Computed values

| compound | symmetry | functional | result |
|---|---|---|---|
| CaNi2Zn3 | P6/mmm | r2SCAN meta-GGA | unit cell volume (18 atoms) 276.8 Å³ |
| ScHfN2 | R-3m | r2SCAN meta-GGA | conventional cell volume (hexagonal axes) 137.4 Å³; number of atoms in the cell 12; volume per atom 11.45 Å³ |
| Ta3NbIr4 | I4/mmm | DFT (PBE) | volume of the unit cell 257.6 Å³; number of atoms in the cell 16; volume per atom 16.10 Å³ |
| Mg(HSO4)2·H2O | C2/c | r2SCAN+rVV10 | cell volume V (Z = 4) 638.1 Å³ |